Computed values

formula; symmetry; theory; reflectivity for light of wavelength 450 nm [%]; reflectivity for light of wavelength 550 nm [%]; reflectivity for light of wavelength 633 nm [%]; reflectivity for light of wavelength 650 nm [%]
La1 Ru1; P6₃/mmc, No. 194; r²SCAN; 56; 61; 57; 57
Pt; Fm-3m; r²SCAN; 72; 78; 79; 80
Ca1 In4 Sr1 Y2; R3̄m, No. 166; r²SCAN; 65; 64; 59; 58
Au2 In3 Pt1 Y3; P6̄2m, No. 189; r²SCAN; 50; 51; 54; 54
B1 Ga1 Mo1; Cmcm, No. 63; r²SCAN; 54; 46; 43; 43
Z-phase CrNbN; -; r²SCAN; 53; 51; 48; 48
La5Zn2Ga5; C2/m; r²SCAN; 53; 54; 54; 53
C2 Nb5; C2/c, No. 15; r²SCAN; 50; 53; 54; 55